DFT results

Cu₂CoSe₃ (P6₃/mmc, #194) | HSE06+D3 | average volume per atom: 17.2 Å^3/atom
GaAlS3 (Cmc21) | hybrid DFT (HSE06) | calculated band gap E_g: 3.50 eV